At the r2SCAN level, TiVCo2 in P4/mmm shows a formation energy per atom of -0.27 eV/atom.
According to r2SCAN, maghrebite (MgAl2(AsO4)2(OH)2·8H2O) has a formation energy per atom of -1.50 eV/atom.